First-principles data

r²SCAN predicts that Ni3Pt13 (Amm2) has a Ni 3d orbital occupancy per atom of 8.6, an occupied Ni 3d band centre relative to E_F of -2.28 eV, a Pt 5d orbital occupancy per atom of 9.0 and an occupied Pt 5d band centre relative to E_F of -3.50 eV.
r²SCAN+rVV10 predicts that PtKCl₆ (C2/c, No. 15) has a K 3p orbital occupancy per atom of 6.0, an occupied K 3p band centre relative to E_F of -11.55 eV, a Pt 5d orbital occupancy per atom of 7.9, an occupied Pt 5d band centre relative to E_F of -3.90 eV, a Cl 3p orbital occupancy per atom of 5.3 and an occupied Cl 3p band centre relative to E_F of -1.91 eV.
r²SCAN+rVV10 gives InRbP₂S₇ (C2, No. 5) a S 3p orbital occupancy per atom of 4.6 and a mean energy of the filled sulfur 3p states measured from the valence band edge of -2.28 eV.
r²SCAN predicts that Ni₉Mg₃GeC₂ (P-3m1, No. 164) has a Ni 3d orbital occupancy per atom of 8.9, an occupied Ni 3d band centre relative to E_F of -2.05 eV, a Ge 4s orbital occupancy per atom of 1.5, an occupied Ge 4s band centre relative to E_F of -9.93 eV, a Ge 4p orbital occupancy per atom of 3.6 and an occupied Ge 4p band centre relative to E_F of -4.20 eV.
r²SCAN+U predicts that ULiF₅ (I4₁/a, No. 88) has a U 6d orbital occupancy per atom of 1.1, a mean energy of the filled uranium 6d states measured from the valence band edge of -5.70 eV, a U 5f orbital occupancy per atom of 2.5, a mean energy of the filled uranium 5f states measured from the valence band edge of -1.10 eV, a F 2p orbital occupancy per atom of 5.5 and a mean energy of the filled fluorine 2p states measured from the valence band edge of -4.54 eV.
r²SCAN predicts that Zn₅Ir (Cmmm, No. 65) has an Ir 5d orbital occupancy per atom of 8.7, an occupied Ir 5d band centre relative to E_F of -2.73 eV, a Zn 3d orbital occupancy per atom of 10 and an occupied Zn 3d band centre relative to E_F of -7.85 eV.
r²SCAN+rVV10 predicts that SnTl₂I₄ (Cmmm, No. 65) has an I 5p orbital occupancy per atom of 5.2 and a mean energy of the filled iodine 5p states measured from the valence band edge of -2.01 eV.
r²SCAN gives ordered Mg₂Ge₀.₅Si₀.₅ (P4/mmm, No. 123) a Ge 4s orbital occupancy per atom of 1.7, a mean energy of the filled germanium 4s states measured from the valence band edge of -8.59 eV, a Ge 4p orbital occupancy per atom of 4.7, a mean energy of the filled germanium 4p states measured from the valence band edge of -2.27 eV, a Si 3p orbital occupancy per atom of 4.6 and a mean energy of the filled silicon 3p states measured from the valence band edge of -2.29 eV.
r²SCAN+rVV10 predicts that C₃₀H₂₄Cl₆N₄O₈Zn₂ (P-1, No. 2) has a C 2p orbital occupancy per atom of 2.6, a mean energy of the filled carbon 2p states measured from the valence band edge of -5.75 eV, an O 2p orbital occupancy per atom of 4.8, a mean energy of the filled oxygen 2p states measured from the valence band edge of -4.14 eV, a Cl 3p orbital occupancy per atom of 5.1 and a mean energy of the filled chlorine 3p states measured from the valence band edge of -3.74 eV.
r²SCAN+U+rVV10 gives MnHgNa₂I₆ (R3, No. 146) a Hg 5d orbital occupancy per atom of 10, a mean energy of the filled mercury 5d states measured from the valence band edge of -5.96 eV, a Mn 3d orbital occupancy per atom of 5.3, a mean energy of the filled manganese 3d states measured from the valence band edge of -3.66 eV, an I 5p orbital occupancy per atom of 5.6 and a mean energy of the filled iodine 5p states measured from the valence band edge of -1.41 eV.
r²SCAN predicts that MnTbSi (Pnma, No. 62) has a Tb 5d orbital occupancy per atom of 2.3, an occupied Tb 5d band centre relative to E_F of -2.27 eV, a Mn 3d orbital occupancy per atom of 5.5, an occupied Mn 3d band centre relative to E_F of -3.07 eV, a Si 3p orbital occupancy per atom of 3.3 and an occupied Si 3p band centre relative to E_F of -2.66 eV.
r²SCAN+U gives V₂Mn₃Ca₂Ba₇O₂₀ (R-3m, No. 166) an O 2p orbital occupancy per atom of 5.1 and a mean energy of the filled oxygen 2p states measured from the valence band edge of -2.56 eV.
r²SCAN predicts that InCu₄La₂Ge₃ (P-4m2, No. 115) has a Ge 4p orbital occupancy per atom of 3.2 and an occupied Ge 4p band centre relative to E_F of -2.86 eV.
r²SCAN gives Ga₉ZnY₂ (P4/mmm, No. 123) a Ga 4p orbital occupancy per atom of 2.0 and an occupied Ga 4p band centre relative to E_F of -3.80 eV.
r²SCAN gives RuNi₂Ti₃ (P4/mmm, No. 123) a Ti 3d orbital occupancy per atom of 2.9, an occupied Ti 3d band centre relative to E_F of -2.39 eV, a Ni 3d orbital occupancy per atom of 8.8, an occupied Ni 3d band centre relative to E_F of -2.53 eV, a Ru 4d orbital occupancy per atom of 7.4 and an occupied Ru 4d band centre relative to E_F of -3.14 eV.
r²SCAN+U gives CrBaAsO₆ (P312, No. 149) a Ba 5p orbital occupancy per atom of 5.9, a mean energy of the filled barium 5p states measured from the valence band edge of -10.41 eV, a Cr 3d orbital occupancy per atom of 3.9, a mean energy of the filled chromium 3d states measured from the valence band edge of -3.42 eV, an As 4s orbital occupancy per atom of 0.6 and a mean energy of the filled arsenic 4s states measured from the valence band edge of -8.95 eV.